Calculations on Ag5SeF2 [#8] with r2SCAN meta-GGA yield a shear modulus of 10.6 GPa, a Young's modulus of 30.3 GPa, a Poisson ratio of 0.42, a theoretical density of 8.04 g cm⁻³, a B of 65.0 GPa and a Ranganathan–Ostoja-Starzewski anisotropy index of 2.0. Calculations on a pair made of a vacancy on the Ge sublattice and P at the Ge position (V_Ge–P_Ge) in hexagonal germania with PBE0 (remark: the host may rearrange around P_Ge–v_Ge(+1); the host may rearrange around P_Ge–v_Ge(0); P_Ge–v_Ge can rearrange into a lower defect) yield a (0/+1) charge transition level above the VBM of 3.34 eV. With optB88-vdW, we obtain for Mg2Zn2SSe3 [#160] a theoretical direct band gap of 1.782 eV. Calculations on CaMn3Cl8 [R-3m] with r2SCAN+U+rVV10 yield a stiffness matrix element C11 of 62.2 GPa, a stiffness matrix element C12 of 18.8 GPa, a stiffness matrix element C13 of 10.9 GPa, a stiffness matrix element C33 of 23.9 GPa, a stiffness matrix element C44 of 6.7 GPa and a stiffness matrix element C14 of 1.5 GPa.